When C2/m TaSb2(20-1) on Pbca ZnAs(001) is calculated with r2SCAN+rVV10, the shortest interfacial contact distance is 2.55 Å and the interface dipole Δ is 0.24 eV.